First-principles data

AgInGa4Te8 (space group C2), Cd substituting for Ga (site 2 of 3), 12.5% Cd
functional: DFT (PBEsol)
remark: doubtful
net spin moment of the cell: 0.493 μB
largest spin moment on one atom: 0.046 μB

perovskite gadolinium scandate, point defect Er(Gd), site fraction 1/8
functional: DFT (PBEsol)
net spin moment of the cell: 52 μB
largest spin moment on one atom: 6.774 μB

trigonal Pb6S5Se (space group P-3m1, trigonal), point defect N(S) (site 2 of 3), site fraction 1/15
functional: optB86b-vdW
remark: doubtful: the moment doesn't fit the electron count, so bands are partly filled on this k-mesh
net spin moment of the cell: 0.503 μB
largest spin moment on one atom: 0.043 μB

rhombohedral MnBi2GeS6 (space group R3, rhombohedral), point defect Mn(Bi)^{0} (site 2 of 2), 30-atom simulation cell
functional: r2SCAN+rVV10
remark: not the ground state; doubtful: the moment doesn't fit the electron count, so bands are partly filled on this k-mesh
net spin moment of the cell: 15.13 μB
largest spin moment on one atom: 4.324 μB